Simulation summary

When La₂Ni₃AlGe₄ (space group P4̄m2, tetragonal) is calculated with r2SCAN, the La 5d PDOS at EF (states/eV/La atom) is 0.44, the La 4f PDOS at EF (states/eV/La atom) is 0.091, the Ni 3d PDOS at EF (states/eV/Ni atom) is 0.50, the Al 3p PDOS at EF (states/eV/Al atom) is 0.10, the Ge 4s PDOS at EF (states/eV/Ge atom) is 0.046 and the Ge 4p PDOS at EF (states/eV/Ge atom) is 0.27.

We ran r2SCAN on Y₂CoGa₄Ge₂ (space group I4/mmm, tetragonal) and found that its stiffness coefficient c11 is 178 GPa, its stiffness coefficient c12 is 44.9 GPa, its stiffness coefficient c13 is 49.5 GPa, its stiffness coefficient c33 is 188 GPa, its stiffness coefficient c44 is 50.0 GPa and its stiffness coefficient c66 is 61.2 GPa.

When MnRhAs₂ (space group P3̄m1, trigonal) is calculated with r2SCAN, the mean atoms-in-molecules (AIM) basin volume for Mn is 11.6 Å3, the mean atoms-in-molecules (AIM) basin volume for Rh is 16.2 Å3 and the mean atoms-in-molecules (AIM) basin volume for As is 20.2 Å3.

When HfFeCoB₂ (space group I4̄m2, tetragonal) is calculated with r2SCAN, the imaginary dielectric function ε2 (interband only) at 3 eV is 14 and the imaginary dielectric function ε2 (interband only) at 5 eV is 7.7.

We ran r2SCAN+rVV10 on MgI2 (space group R-3m) and found that its mean atoms-in-molecules (AIM) basin volume for Mg is 6.5 Å3 and its mean atoms-in-molecules (AIM) basin volume for I is 48.1 Å3.

We ran PBEsol on Au₂CuSn₄ (space group C2/m, monoclinic) and found that its formation energy from the elements is -0.16 eV/atom.

When iron monoboride (space group P6̄m2, hexagonal) is calculated with LDA, the lowest zone-centre optic mode frequency (negative when imaginary) is 593.5 cm^-1.

We ran r2SCAN on TiMo₅ (space group C2/m, monoclinic) and found that its Ti 3d PDOS at EF (states/eV/Ti atom) is 0.63 and its Mo 4d PDOS at EF (states/eV/Mo atom) is 0.40.

When Tl₂TaBr₂Cl₄ (space group C2/m, monoclinic) is calculated with r2SCAN+rVV10 shifted to the HSE06 gap, the calculated absorption onset relative to the band gap is 0.28 eV, the threshold energy for direct absorption of 10 per micrometer is 2.63 eV, the direct-transition absorption coefficient α(589 nm) is 0.25 per μm and the ideal PCE at 0.5 μm absorber thickness (direct transitions only) is 12.3 %.

When Ir₂Al₃ (space group P3̄m1, trigonal) is calculated with HSE06, the lowest zone-centre optic mode frequency (negative when imaginary) is 134.1 cm^-1.

We ran r2SCAN on the point defect V_Fe⁰ in FeGaGe (space group Fddd, orthorhombic) (in the iron-rich limit) and found that its defect formation energy is 1.04 eV.

We ran r2SCAN+U on Ba₂CaFeO₆ (space group Fm3̄m, cubic) and found that its mean phonon frequency is 282 cm^-1, its Debye temperature ΘD based on the mean phonon frequency ⟨ω⟩ is 540 K, its maximum phonon gap is 70 cm^-1, its vibrational zero-point energy is 52.4 meV atom⁻¹ and its specific isochoric heat capacity cv at T = 298 K is 0.447 J/(g K).